DFT results

With DFT (r2SCAN), we obtain for Ni5Si (P-62m) a total spin moment of 0.00 μB per formula unit.
Calculations on Rb2ThAu6 (No. 189) with r²SCAN+rVV10 yield a total spin moment of 0.00 μB per formula unit.
Calculations on LaMn3Ni2 (No. 191) with DFT (r2SCAN) yield a total spin moment of 3.77 μB per formula unit.
Calculations on CaLa2RhO6 (No. 148) with DFT (r2SCAN) (remark: another spin order may be lower) yield a total spin moment of 1.0 μB per formula unit.
With DFT (r2SCAN), we obtain for YZnAl (No. 63) a total spin moment of 0.00 μB per formula unit.
With DFT (r2SCAN), we obtain for TaBe2 (Fd-3m) a total spin moment of 0.00 μB per formula unit.
With DFT (r2SCAN), we obtain for samarium sesquioxide (No. 164) (remark: 4f moments left out) a total spin moment of 0.00 μB per formula unit.
Calculations on beta-Ti3Au (No. 223) with DFT (r2SCAN) yield a total spin moment of 0.00 μB per formula unit.
With r²SCAN+rVV10, we obtain for NaGaI4 (No. 31) a total spin moment of 0.00 μB per formula unit.
Calculations on brucite-type H2CoO2 with DFT-LDA (remark: other calculations of this phase find no net moment) yield a total spin moment of 3.0 μB per formula unit.
With hybrid DFT (HSE06), we obtain for Pt3Ni3Zn2 (No. 47) (remark: another spin order may be lower) a total spin moment of 2.99 μB per formula unit.
Calculations on KB4CN3 (No. 25) with DFT (r2SCAN) yield a total spin moment of 0.00 μB per formula unit.